Simulation summary

Task: estimate the PBEsol result for Ba2AuSbS4 (space group No. 47).
Answer: cell volume V (8 atoms) 221.7 Å³

Task: estimate the MACE-MPA-0 (machine-learned potential) result for Ti2Ni3 (space group C2/m).
Answer: cell volume V 128.5 Å³ and number of atoms in the cell 10

Q: What does PBEsol give for half-Heusler LuPdSb?
A: The cell volume V is 266.6 Å³ and the number of formula units Z is 4.

Q: What does SevenNet-l3i5+D3(BJ) (machine-learned potential) give for Ga4TeSe2S (space group No. 156)?
A: The cell volume V is 204.2 Å³ and the number of atoms in the cell is 8.

Task: estimate the r²SCAN+rVV10 result for Sc2(SeO3)3 (space group No. 176).
Answer: cell volume V 424.5 Å³ and number of formula units Z 2

Q: What does r²SCAN give for intermetallic MgAu2In (space group No. 225)?
A: The cell volume V is 298.2 Å³ and the number of formula units Z is 4.

Q: What does PBEsol give for intermetallic PtAu2 (space group No. 164)?
A: The cell volume V (Z = 1) is 48.73 Å³.

Q: What does r²SCAN give for Cu2CdGe3S8 (space group No. 166)?
A: The cell volume V (hexagonal axes) is 842.5 Å³, the number of atoms in the cell is 42 and the volume per atom is 20.06 Å³.

Q: What does MACE-MPA-0 (machine-learned potential) give for Sr2HfPbO6 (space group Fm-3m)?
A: The cell volume V (40 atoms) is 594.6 Å³.

Q: What does PBE+U give for Ni3Fe2GeO8 (space group P63mc)?
A: The cell volume V (Z = 2) is 294.3 Å³ and the volume per atom is 10.51 Å³.

Q: What does PBEsol give for intermetallic CoAl5 (space group No. 123)?
A: The cell volume V is 87.50 Å³, the number of atoms in the cell is 6 and the volume per atom is 14.58 Å³.

Task: estimate the HISS result for WZnAl2 (space group I-4m2).
Answer: cell volume V 115.4 Å³, number of formula units Z 2 and volume per atom 14.42 Å³